1. ScSbO4 in Cmmm, #65: r2SCAN+rVV10 with the gap of HSE06, with independent particles imaginary refractive index k of the film at 193 nm 0.20, refractive index n of the film at 193 nm 2.46